Calculated properties

CaGa₂Si₂ (space group #164); r2SCAN meta-GGA; electronic DOS at the Fermi energy 0.15 per eV per atom
Fe3Al3Si2 (space group P-1); r2SCAN meta-GGA; electronic DOS at the Fermi energy 0.33 per eV per atom
CuI3 (space group P-1); r2SCAN+rVV10; electronic DOS at the Fermi energy 0.12 per eV per atom
CrSnSe3 (space group P21/m); r2SCAN+rVV10; electronic DOS at the Fermi energy 0.17 per eV per atom
La₈P₃OS₄ (space group #166); r2SCAN+rVV10; electronic DOS at the Fermi energy 0.37 per eV per atom
W₁₃Mo₃ (space group #38); r2SCAN meta-GGA; electronic DOS at the Fermi energy 0.38 per eV per atom
Ru₃Ir (space group #25); r2SCAN meta-GGA; electronic DOS at the Fermi energy 0.78 per eV per atom
Ti₂V₂C₃ (space group #12); r2SCAN meta-GGA; electronic DOS at the Fermi energy 0.38 per eV per atom
Y5ZrPt6 (space group Immm); r2SCAN meta-GGA; electronic DOS at the Fermi energy 0.62 per eV per atom
YIrBi (space group #189); r2SCAN meta-GGA; electronic DOS at the Fermi energy 0.53 per eV per atom
Ba₂Zn₆GaAl (space group #12); r2SCAN meta-GGA; electronic DOS at the Fermi energy 0.46 per eV per atom
Ca₄IrGa (space group #15); r2SCAN meta-GGA; electronic DOS at the Fermi energy 0.37 per eV per atom
IrPdCuGa (space group F-43m); r2SCAN meta-GGA; electronic DOS at the Fermi energy 0.33 per eV per atom
LaPtZn₂ (space group #63); r2SCAN meta-GGA; electronic DOS at the Fermi energy 0.43 per eV per atom
Ta₄GaC₂ (space group #63); r2SCAN meta-GGA; electronic DOS at the Fermi energy 0.37 per eV per atom
Ca2Ag2Si (space group C2/c); r2SCAN meta-GGA; electronic DOS at the Fermi energy 0.26 per eV per atom